DFT results

crystal  space group  case  theory  remark  result
Nb2V3Mo  R-3m  -2% equibiaxial strain in (0001)  r2SCAN  -  energy relative to the unstrained cell 11.60 meV/atom; mean in-plane stress, positive in tension -5.965 GPa
C8H6BrN3O2  P-1  -2.4% equibiaxial strain in (001)  r2SCAN+D3(BJ)  -  energy relative to the unstrained cell 1.532 meV/atom; mean in-plane stress, positive in tension -1.081 GPa
Ni (nickel)  Fm-3m  +1% equibiaxial strain in (110)  SevenNet-0 (machine-learned potential)  -  energy relative to the unstrained cell 2.520 meV/atom; mean in-plane stress, positive in tension 3.727 GPa
Ca3PbF8  Pm-3m  +1.6% (001) biaxial strain, out-of-plane dimension fixed  PET-OMAD-S (machine-learned potential)  -  energy relative to the unstrained cell 4.227 meV/atom; mean in-plane stress, positive in tension 2.867 GPa
ZrTi5S8  Cmmm  +3% uniaxial strain along [001]  r2SCAN  doubtful  energy relative to the unstrained cell 6.741 meV/atom
cubic boron phosphide  -  +1% [110] uniaxial strain  GFN1-xTB (tight binding)  -  energy relative to the unstrained cell 1.208 meV/atom; uniaxial stress, positive in tension 3.202 GPa
Mg6SSe2Te3  Pm  +2.4% (100) biaxial strain, out-of-plane dimension fixed  LDA  -  energy relative to the unstrained cell 9.904 meV/atom; mean in-plane stress, positive in tension 2.212 GPa
NiZn2O4  Imma  -2.25% equibiaxial strain in (010)  PBEsol  -  energy relative to the unstrained cell 10.22 meV/atom; mean in-plane stress, positive in tension -6.596 GPa
hcp aluminum  -  +1.6% [0001] uniaxial strain  EAM (force field)  -  energy relative to the unstrained cell 0.697 meV/atom; uniaxial stress, positive in tension 0.880 GPa
NbW5Mo  Fmm2  +2.25% equibiaxial strain in (001)  r2SCAN  doubtful  energy relative to the unstrained cell 23.61 meV/atom
Sc3Pt2Ga  Immm  +1% (010) biaxial strain, out-of-plane dimension fixed  SevenNet-0 (machine-learned potential)  -  energy relative to the unstrained cell 2.644 meV/atom; mean in-plane stress, positive in tension 2.156 GPa
LiSrP  P-6m2  -1.2% biaxial strain in the (11-20) plane  CHGNet 0.3.0 (machine-learned potential)  -  energy relative to the unstrained cell 1.260 meV/atom; mean in-plane stress, positive in tension -0.823 GPa